DFT results

[DFT (r2SCAN)] L12-ordered Au₃Cu: plasma energy = 7.57 eV, v_F,rms = 11.2 ×10⁵ m/s, ρλ = 10.2 ×10⁻¹⁶ Ω m²
[r2SCAN+rVV10 with HSE06 band edges] rhombohedral indium(II) selenide, hydrogen interstitial, in the growth limit that most favours this defect: defect formation energy with E_F halfway between the VBM and CBM = 1.79 eV
[DFT (r2SCAN)] AlCd₂ [Immm]: atomic volume = 20 A^3/atom
[r2SCAN+U] K2NiF4 [I4/mmm]: vib. free energy (50 K) = 40 meV atom⁻¹, vib. free energy (100 K) = 38 meV atom⁻¹, vib. free energy (200 K) = 23 meV atom⁻¹, vib. free energy (298 K) = -2 meV atom⁻¹, vib. free energy (600 K) = -119 meV atom⁻¹, vib. free energy (1000 K) = -333 meV atom⁻¹
[DFT-LDA] Ag2FeSiS4 [Pc], spins parallel: near-Fermi-level density of states (DOS, window half-width ≈ 0.4 eV) = 0.374 states/eV per atom, degree of spin polarisation around E_F = -87.35 %, maximum local spin moment = 2.974 Bohr magnetons
[DFT (PBEsol)] Ag₂InMg [Fm3̄m]: λ = 0.324, mean free path l_e of conduction electrons at 300 K = 21.52 nm
[DFT (r2SCAN)] 6H-Ba₃NdO₉Ru₂: Ru–O nearest-neighbor distance = 1.92 angstrom, Nd–O nearest-neighbor distance = 2.30 angstrom, Ba–O nearest-neighbor distance = 2.80 angstrom
[r2SCAN + spin-orbit coupling] Se₄Sn₂Zr [Pbam], electron carriers (remark: The undoped crystal's own electrons and holes change the coefficient by 10 μV/K or more up to 10¹⁸ per cm³ at 600 K and up to 10¹⁹ at 900 K, and the second set's often at heavier doping and lower temperature too. Those values hang on the gap, and on giving electrons and holes the same relaxation time. r2SCAN usually makes a gap too narrow. HSE06 gives these bands a gap of 0.99 eV): 600 K Seebeck coefficient when doped to 1e+18 carriers per cubic centimeter = -622 uV/K, 600 K Seebeck coefficient when doped to 1e+19 carriers per cubic centimeter = -471 uV/K, 600 K Seebeck coefficient when doped to 1e+20 carriers per cubic centimeter = -273 uV/K, 600 K Seebeck coefficient when doped to 1e+21 carriers per cubic centimeter = -79 uV/K